{"formula": "BaInGeH", "sg": "P3m1", "xc": "r2SCAN meta-GGA", "ΔH_f [eV/atom]": -0.57}
{"formula": "MgCdZnTe3", "sg": "Imm2", "xc": "PET-OMAD-S+D3(BJ) (machine-learned potential)", "ΔH_f [eV/atom]": -0.43}
{"formula": "MnRh5Cu2", "sg": "I4/mmm", "xc": "HSE06 hybrid DFT", "ΔH_f [eV/atom]": -0.07}
{"formula": "monoclinic Al4NP3", "sg": "Cm, monoclinic", "xc": "DFT (PBEsol)", "ΔH_f [eV/atom]": -0.63}
{"formula": "monoclinic Sn2S3Te", "sg": "C2/m, monoclinic", "xc": "r2SCAN+D3(BJ)", "ΔH_f [eV/atom]": -0.46}
{"formula": "tetragonal Pd12Bi3Sb", "sg": "P4/mmm, tetragonal", "xc": "r2SCAN meta-GGA", "ΔH_f [eV/atom]": -0.24}
{"formula": "rhombohedral LiVO3 (lithium metavanadate)", "sg": "R-3, rhombohedral", "xc": "SCAN", "ΔH_f [eV/atom]": -2.57}
{"formula": "tetragonal Ag2CdPbO4", "sg": "I-42m, tetragonal", "xc": "SevenNet-0 (machine-learned potential)", "ΔH_f [eV/atom]": -0.55}
{"formula": "monoclinic SrNp4O12", "sg": "C2/m, monoclinic", "xc": "r2SCAN meta-GGA", "ΔH_f [eV/atom]": -3.16}
{"formula": "triclinic Ca7CdGe16O40", "sg": "P1, triclinic", "xc": "HSE06 hybrid DFT", "ΔH_f [eV/atom]": -2.07}
{"formula": "SrS3", "sg": "Aea2", "xc": "r2SCAN meta-GGA", "ΔH_f [eV/atom]": -1.20}
{"formula": "tetragonal MnF4 (manganese tetrafluoride)", "sg": "P42/mnm, tetragonal", "xc": "r2SCAN+U+rVV10", "ΔH_f [eV/atom]": -2.40, "measured": "MnF4 (phase not stated): formation enthalpy = -1108 kJ/mol (298 K)"}
{"formula": "tetragonal SrLiSeF", "sg": "P4/nmm, tetragonal", "xc": "DFT-LDA", "ΔH_f [eV/atom]": -2.74}
{"formula": "orthorhombic TiPt2", "sg": "Cmcm, orthorhombic", "xc": "DFT-LDA", "remark": "doubtful: it includes the strain energy of another functional's geometry", "ΔH_f [eV/atom]": -0.88}
{"formula": "TaAu3", "sg": "Pmmn", "xc": "HSE06 hybrid DFT", "ΔH_f [eV/atom]": 0.00}
{"formula": "AgC2O2", "sg": "P21/c", "xc": "r2SCAN+rVV10", "ΔH_f [eV/atom]": -0.40}
{"formula": "triclinic CuAlCOCl4", "sg": "P-1, triclinic", "xc": "optB88-vdW", "remark": "doubtful: it includes the strain energy of another functional's geometry", "ΔH_f [eV/atom]": -1.26}
{"formula": "monoclinic ZnSnO2", "sg": "C2/m, monoclinic", "xc": "r2SCAN meta-GGA", "ΔH_f [eV/atom]": -1.39}
{"formula": "orthorhombic Zr2SnSi3", "sg": "C2221, orthorhombic", "xc": "r2SCAN meta-GGA", "ΔH_f [eV/atom]": -0.43}
{"formula": "LaAuSe2", "sg": "C2/m", "xc": "MACE-MPA-0 (machine-learned potential)", "ΔH_f [eV/atom]": -1.23}
{"formula": "rhombohedral Y2Mg3Zn3", "sg": "R3m, rhombohedral", "xc": "r2SCAN meta-GGA", "ΔH_f [eV/atom]": -0.29}
{"formula": "SrO", "sg": "P-3m1", "xc": "revTPSS", "ΔH_f [eV/atom]": -2.75, "measured": "SrO (Fm-3m): formation enthalpy = -141.1 kcal/mol (298 K)"}
{"formula": "triclinic SnGeF6", "sg": "P1, triclinic", "xc": "r2SCAN+rVV10", "ΔH_f [eV/atom]": -2.62}
{"formula": "ZrTi3Mo4Ge4", "sg": "Pm", "xc": "PET-OMat-S (machine-learned potential)", "ΔH_f [eV/atom]": -0.49}